Simulation summary

[HSE06 with spin–orbit coupling] CaSnSiO5 (C2/c), conduction electrons: highest power factor over relaxation time (300 K) = 2.7 ×10¹⁰ W/(m K² s), highest power factor over relaxation time (600 K) = 7.5 ×10¹⁰ W/(m K² s), highest power factor over relaxation time (900 K) = 13 ×10¹⁰ W/(m K² s)